Simulation summary

K4(O2)F6 (space group P-1) was studied in r2SCAN, where its unit-cell volume equals 230.9 Å³ and its number of atoms in the cell equals 12.
MgBe2F6 (space group C2/c) was studied in r2SCAN, where its volume of the unit cell (36 atoms) equals 446.4 Å³.
CuF (space group Cmcm) was studied in r2SCAN, where its volume of the conventional unit cell (8 atoms) equals 97.20 Å³.
Within r2SCAN+rVV10, GaBr2 (space group Pnna) is found to have a unit cell volume of 734.6 Å³ and a number of atoms in the cell of 24.
Within BLYP, Mo3IrAgAl3 (space group P3m1) is found to have a cell volume of 140.0 Å³ and a number of atoms in the cell of 8.
Within r2SCAN, rhombohedral BaTiO3 (space group R3m) is found to have a cell volume V (hexagonal axes, Z = 3) of 195.4 Å³.
Within r2SCAN, La2MgSnO6 (space group P21/c) is found to have a unit cell volume (20 atoms) of 259.6 Å³.
Within r2SCAN, Ba3Ta2TiO9 (space group P-3m1) is found to have a cell volume V of 202.5 Å³ and a number of formula units Z of 1.
Ir4Ga3Ge4 (space group R-3m) was studied in r2SCAN, where its volume of the conventional unit cell (hexagonal axes, 33 atoms) equals 547.5 Å³.
Within r2SCAN, LaZn2Al4 (space group Cmmm) is found to have a cell volume (14 atoms) of 262.6 Å³.
FrNa5As2 (space group Immm) was studied in r2SCAN+rVV10, where its conventional cell volume (16 atoms) equals 526.6 Å³.
Mg2Pt9Au (space group P4/mmm) was studied in rev-vdW-DF2, where its conventional cell volume equals 185.7 Å³ and its number of atoms in the cell equals 12.
Hf2Al (space group P63/mmc) was studied in LDA, where its cell volume V equals 112.7 Å³, its number of formula units Z equals 2 and its volume per atom equals 18.78 Å³.
Within PBEsol, Ba2Ti2SnO8 (space group C2/m) is found to have a unit cell volume of 387.3 Å³ and a number of atoms in the cell of 26.
Within r2SCAN+U, Rb2NiMnCl6 (space group P4/mmm) is found to have a conventional cell volume of 244.1 Å³ and a number of atoms in the cell of 10.
PtSn2 (space group P21/c) was studied in r2SCAN, where its cell volume equals 278.8 Å³, its number of formula units Z equals 4 and its volume per atom equals 23.23 Å³.
SrCdW2O8 (space group I-4) was studied in PET-MAD-S 1.6 (machine-learned potential), where its unit cell volume equals 324.2 Å³ and its number of formula units Z equals 2.
UOs2 (space group Fd-3m) was studied in PBEsol+U, where its volume of the unit cell equals 411.7 Å³, its number of atoms in the cell equals 24 and its volume per atom equals 17.15 Å³.
AlTlSb2 (space group I-42d) was studied in LDA, where its cell volume (Z = 4) equals 507.8 Å³.
Within r2SCAN, Hf3ZrGe4Sb4 (space group I4mm) is found to have a unit cell volume of 499.9 Å³ and a number of formula units Z of 2.
Within r2SCAN+D3(BJ), CS2 (space group Cmce) is found to have a cell volume (12 atoms) of 309.1 Å³.
Within PET-MAD-S 1.6+D3(BJ) (machine-learned potential), RhClI2 (space group C2/m) is found to have a unit cell volume of 467.1 Å³ and a number of atoms in the cell of 16.
Mg2CdBN3 (space group P63/mmc) was studied in r2SCAN, where its cell volume V (14 atoms) equals 192.1 Å³ and its volume per atom equals 13.72 Å³.
Within PBEsol, Co3GeAl2 (space group P4/mmm) is found to have a unit cell volume of 68.62 Å³ and a number of atoms in the cell of 6.